First-principles data

According to r2SCAN+rVV10, Ti2Se9 [P-1] has an occupation n_3d per Ti atom of 2.8, an occupied Ti 3d band center relative to the valence band maximum of -2.01 eV, an occupation n_4p per Se atom of 4.2 and an occupied Se 4p band center relative to the valence band maximum of -2.82 eV.
According to r²SCAN, La₃IrSi₂ [#62] has a Fermi-level density of states g(E_F) in the presence of SOC of 0.32 per eV per atom and an atomization energy per atom with SOC of 5.40 eV atom⁻¹.
At the r²SCAN level, La₉In₂Sn [#123] shows a Sn magnetic moment of -0.04 μ_B.
According to HSE06 + spin-orbit coupling, the ZnₓCd₁₋ₓTe (x = 0.125)–Zn₀.₂₅Cd₀.₄₃₇₅Mg₀.₃₁₂₅Te heterointerface, strained to Zn₀.₂₅Cd₀.₇₅Te (001) has a conduction band step from Zn₀.₁₂₅Cd₀.₈₇₅Te to Zn₀.₂₅Cd₀.₄₃₇₅Mg₀.₃₁₂₅Te of 0.314 eV, a valence band step from Zn₀.₂₅Cd₀.₄₃₇₅Mg₀.₃₁₂₅Te to Zn₀.₁₂₅Cd₀.₈₇₅Te of 0.223 eV, a theoretical band gap E_g of Zn₀.₁₂₅Cd₀.₈₇₅Te of 1.30 eV and a theoretical band gap E_g of Zn₀.₂₅Cd₀.₄₃₇₅Mg₀.₃₁₂₅Te of 1.84 eV.
According to HSE, Rb₃SnS₃ [#12] has a theoretical E_g^dir of 3.14 eV, a theoretical energy gap including spin-orbit interaction of 3.11 eV and a theoretical lowest direct bandgap including spin-orbit interaction of 3.14 eV.
At the r²SCAN level, MnZrGeN₃ [#6] shows a net spin moment of 0.00 Bohr magnetons per atom.
According to GGA-PBEsol, the (101) face of LaGa₆ [#125] (11.8 Å film) has an average nearest-neighbor distance of 2.570 Å, a film thickness (nucleus to nucleus) of 11.55 Å and a minimum nearest-neighbour distance of 2.414 Å.
At the r2SCAN+U level, SrCo₃O₆ [#12] shows an average partial charge on strontium by Bader partitioning of 1.69 e, an average partial charge on cobalt by Bader partitioning of 1.55 e and an average partial charge on oxygen by Bader partitioning of -1.06 e.
According to r²SCAN, CuMgRhO4 [Imma] (at 600 K) has a phonon frequency below which 50% of the heat is carried for a grain size of 100 nm of 89 1/cm and a phonon frequency below which 90% of the heat is carried for a grain size of 100 nm of 229 1/cm.
According to r²SCAN, anatase HfO₂ (at 300 K) has a lattice thermal conductivity of 16 W/(m K), a κ_lat without phonon-isotope scattering of 16 W/(m K), a κ_L at 100 nm grain size of 11 W/(m K), a thermal diffusivity of the lattice of 7.1 mm²/s, an isochoric heat capacity per unit volume of 2.26 MJ/(m³ K) and an anharmonic linewidth/frequency (heat-capacity-weighted, %) of 1.4. Experiment gives HfO2 (phase not stated) a thermal conductivity of 1.14 W/(m K) (298 to 698 K).
At the r²SCAN level, La₂Ga₃Si₂ [#12] shows a lightness (L*) of 82, a redness (a*) of -2, a color parameter b* of 2 and a C*_ab of 3.
According to r2SCAN+rVV10, Sr₃LaBi₃ [#198] has a ΔH_f of -1.20 eV atom⁻¹.
According to r2SCAN+rVV10, Sn3Sb2Se6 [P-3] has a ΔH_f of -0.30 eV atom⁻¹.
According to r2SCAN+U, a neutral F vacancy in CaCrF5 [C2/c] (site 8f at 0.23 0.02 0.62, F-rich) has a ΔM_tot of 1 μ_B.
According to r²SCAN, Rb2Pt(IO3)6 [R-3] (at 600 K) has a median phonon MFP for thermal transport of 7.0 nm, a κ-weighted median phonon speed of 1.8 km/s and a median τ_ph (heat carriers) of 3.6 ps.
At the HSE level, the (112̄0) face of AlNbC₂ [#166] (4.7 Å film) shows a theoretical bandgap of 0.00 eV.
According to r²SCAN, Zn₄As₂P [#227] has a lightness (L*) of 62, a redness (a*) of -2, a color parameter b* of -10 and a C*_ab of 10.
At the r²SCAN level, NbCrNi [#38] shows a Nb-4d N(E_F) per eV per Nb atom of 1.10, a Cr-3d N(E_F) per eV per Cr atom of 0.75 and a Ni-3d N(E_F) per eV per Ni atom of 0.69.
At the HSE level, ScPt₃Ge [#99] shows a ΔH_f of -0.99 eV atom⁻¹.
According to r2SCAN + spin-orbit coupling, conduction-band electrons in SiSeS [#46] has a thermopower S with 1e+18 carriers/cm³ at 900 K of -656 μV K⁻¹, a thermopower S with 1e+19 carriers/cm³ at 900 K of -458 μV K⁻¹, a thermopower S with 1e+20 carriers/cm³ at 900 K of -263 μV K⁻¹ and a thermopower S with 1e+21 carriers/cm³ at 900 K of -103 μV K⁻¹.
According to HSE, Y₂WO₆ [#19] has a theoretical bandgap of 5.01 eV.
According to r²SCAN, Sc₄Cu₃Au [#47] has a Fermi-level density of states g(E_F) in the presence of SOC of 0.65 per eV per atom.
According to r²SCAN, Zr2CuGa3 [Fmmm] has an EFG tensor eigenvalue V_zz for Cu of 0.52 ×10²¹ V/m², a copper electric field gradient (EFG) asymmetry parameter of 0.37, a size of the Cu NMR quadrupolar coupling C_Q of 2.77 MHz and a frequency of the uppermost Cu NQR line of 1.42 MHz.
According to r²SCAN, the (112̄0) face of Hf₂CBi [#194] (remark: on (11−20), next to Hf) has a NH₃ dissociation barrier relative to the adsorbed molecule at the r2SCAN level of 0.54 eV and an E_TS(NH₃ dissociation, r²SCAN) of -0.784 eV.